Computed values

GGA-PBEsol gives Se1 Ti1 in Pnma, orthorhombic a unit cell volume (8 atoms) of 134.9 Å³.
r²SCAN predicts that TiW3CN3 in P-6m2 has a volume of the conventional unit cell of 80.37 Å³ and a number of atoms in the cell of 8.
r2SCAN+SOC predicts that N1 Si3 in P6_322, hexagonal has a volume of the conventional unit cell of 97.76 Å³ and a number of formula units Z of 2.
GGA-PBEsol predicts that ordered W0.75Mo0.25 in Cmmm, orthorhombic has a volume of the conventional unit cell (16 atoms) of 249.6 Å³.